1. hexagonal MnV3Ta2 (P63/mmc): r²SCAN cell volume V 173.3 Å³, number of formula units Z 2